Computed values

Formula & Symmetry & Case & Theory & Remark & Result & measured \\
\hline
Y3CrAl3Ge2 & P-62m & - & r²SCAN & - & log moment slope with log volume 0.83; hydrostatic bulk modulus 86.3 GPa & - \\
Ni7Sn & P-6m2 & - & r²SCAN & - & magnetisation 0.46 T; spin polarisation at Fermi level -70 % & - \\
CsLuSe2 & P63/mmc & - & r2SCAN+rVV10 & - & distance to the next valence band 0.00 eV & - \\
Hf7ZrO16 & P1 & electrons & r2SCAN + spin-orbit coupling & - & Seebeck coefficient at 300 K (doping 1e+18 per cm³) -663 μV/K; Seebeck coefficient at 300 K (doping 1e+19 per cm³) -465 μV/K; Seebeck coefficient at 300 K (doping 1e+20 per cm³) -274 μV/K; Seebeck coefficient at 300 K (doping 1e+21 per cm³) -107 μV/K & - \\
Na2InSbSe4 & P2/m & - & r2SCAN+rVV10 & - & nearest neighbours (In–Se) 2.79 Å; nearest neighbours (Sb–Se) 2.87 Å; nearest neighbours (Na–Se) 2.96 Å & - \\
RhVOF4 & P1 & - & r2SCAN+U & - & volume 11.9 Å³/atom & - \\
CdSe & Fm-3m & -1.2% biaxial strain in the (110) plane & AM05 & - & density of states within about 0.2 eV of the Fermi level 0.300 states/eV per atom; mean Fermi velocity 4.144 10⁵ m/s; energy relative to the unstrained cell 2.523 meV/atom; mean in-plane stress, positive in tension -1.377 GPa & - \\
Hf-Mo-Ru compound Hf5MoRu4 & P4/mmm & - & r²SCAN & - & unscreened plasma energy of free electrons 4.54 eV; least unscreened plasma energy over polarisations 3.39 eV; lowest plasmon 13.03 eV; sunlight absorbed by an opaque piece 45 %; daylight through a 10 nm film 21 %; width of hyperbolic range 0.00 eV & - \\
hexagonal Sc3In & P63/mmc & - & r2SCAN+rVV10 & - & net magnetic moment 0.47 μB/atom & saturation moment per atom = 0.03 μB \\
Rb2BaCr2O8 & R-3m & - & HSE & - & calculated band gap 4.47 eV & - \\
BiSb3S6 & P21/m & negative charge carriers (e⁻) & r2SCAN + spin-orbit coupling & The undoped crystal's own electrons and holes change the coefficient by 10 μV/K or more up to 10¹⁸ per cm³ at 900 K, and the second set's often at heavier doping and lower temperature too. Those values hang on the gap, and on giving electrons and holes the same relaxation time. r2SCAN usually makes a gap too narrow. HSE06 gives these bands a gap of 1.24 eV & Seebeck coefficient at 900 K (doping 1e+18 per cm³) -461 μV/K; Seebeck coefficient at 900 K (doping 1e+19 per cm³) -371 μV/K; Seebeck coefficient at 900 K (doping 1e+20 per cm³) -186 μV/K; Seebeck coefficient at 900 K (doping 1e+21 per cm³) -54 μV/K & - \\
CoRh3 & Pm-3m & - & GGA-PBEsol & - & phonon-limited resistivity at 300 K 9.7 μΩ cm & - \\